{"formula": "γ-molybdenum monocarbide", "xc": "r2SCAN", "unit-cell volume (Z = 1) [Å³]": 20.68}
{"formula": "TiSi2C3", "sg": "P3m1", "xc": "LDA", "unit-cell volume [Å³]": 65.23, "number of formula units Z": 1}